Al2Te2ClBr (Cm, no. 8) was studied in rVV10, where its cell volume equals 385.2 Å³ and its number of formula units Z equals 2.
rhombohedral aluminium carbide was studied in PBE, where its volume of the unit cell (hexagonal axes, Z = 3) equals 244.7 Å³.
Na3LiNb4O12 (C2, no. 5) was studied in PBEsol, where its unit cell volume equals 538.7 Å³ and its number of formula units Z equals 2.
Pb4Sn2S2TeSe3 (C2, no. 5) was studied in PET-OMat-S (machine-learned potential), where its unit cell volume equals 704.7 Å³ and its number of atoms in the cell equals 24.